Calculated properties

HSE06 + spin-orbit coupling gives GaAs0.5P0.5/In0.4375Ga0.5625P on GaAs(001) an electron barrier from the first layer into the second of -0.091 eV, a hole barrier from the first layer into the second of 0.312 eV, a calculated first layer's gap of 1.734 eV and a calculated second layer's gap of 1.955 eV.

HSE06 + spin-orbit coupling gives the junction between GaSb and In0.6875Al0.3125As0.9375Sb0.0625 grown on GaSb(001) an electron barrier from the first layer into the second of -0.509 eV, a hole barrier from the first layer into the second of 0.552 eV, a calculated first layer's gap of 0.589 eV and a calculated second layer's gap of 0.632 eV.

HSE06 + spin-orbit coupling gives the junction between In0.125Al0.1875Ga0.6875P and GaP0.5625As0.4375 grown on AlAs0.125P0.875(001) an electron barrier from the first layer into the second of 0.138 eV, a hole barrier from the first layer into the second of -0.382 eV, a calculated first layer's gap of 2.21 eV and a calculated second layer's gap of 1.96 eV.

a dielectric-dependent hybrid + spin-orbit coupling gives β-Al0.75In0.25GaO3/β-Al0.5Ga1.5O3 on β-Al0.75In0.25GaO3(001) an electron barrier from the first layer into the second of -0.054 eV, a calculated first layer's gap of 5.496 eV and a calculated second layer's gap of 5.388 eV.

HSE06 + spin-orbit coupling predicts that the junction between MgS and ZnTe0.0625Se0.9375 grown on GaAs(001) has an electron barrier from the first layer into the second of -0.549 eV, a hole barrier from the first layer into the second of -1.805 eV, a calculated first layer's gap of 4.534 eV and a calculated second layer's gap of 2.180 eV.

HSE06 + spin-orbit coupling predicts that Ge/Hg0.0625Zn0.9375Se on Ge(110) (remark: this method failed a lab check: barrier for electrons) has an electron barrier from the first layer into the second of -0.033 eV.

HSE06 + spin-orbit coupling predicts that MgTe/Cd0.375Mg0.625Te on CdTe(001) has an electron barrier from the first layer into the second of -0.444 eV, a hole barrier from the first layer into the second of -0.272 eV, a calculated first layer's gap of 2.935 eV and a calculated second layer's gap of 2.219 eV.

a dielectric-dependent hybrid + spin-orbit coupling predicts that the junction between β-In0.25Al0.75GaO3 and β-Ga1.5Al0.5O3 grown on β-Ga2O3(001) has an electron barrier from the first layer into the second of -0.0521 eV, a calculated first layer's gap of 5.50 eV and a calculated second layer's gap of 5.39 eV.

HSE06 + spin-orbit coupling predicts that the junction between InP and Al0.6875In0.3125As grown on InP(001) has an electron barrier from the first layer into the second of 0.489 eV, a hole barrier from the first layer into the second of -0.164 eV, a calculated first layer's gap of 1.384 eV and a calculated second layer's gap of 1.709 eV.

HSE06 + spin-orbit coupling predicts that the junction between ZnTe0.3125Se0.6875 and In0.3125Al0.3125Ga0.375As0.3125P0.25Sb0.4375 grown on InP(110) (remark: this method failed a lab check: barrier for electrons) has an electron barrier from the first layer into the second of 0.131 eV.

HSE06 + spin-orbit coupling gives Zn0.1875Cd0.8125Se/Zn0.625Mg0.375S0.1875Se0.8125 on InP(001) an electron barrier from the first layer into the second of 0.797 eV, a hole barrier from the first layer into the second of 0.324 eV, a calculated first layer's gap of 1.46 eV and a calculated second layer's gap of 2.58 eV.

a dielectric-dependent hybrid + spin-orbit coupling predicts that the junction between β-Ga1.5In0.5O3 and β-Al1.25In0.5Ga0.25O3 grown on β-Al1.25In0.5Ga0.25O3(010) has an electron barrier from the first layer into the second of 0.915 eV, a calculated first layer's gap of 4.454 eV and a calculated second layer's gap of 5.591 eV.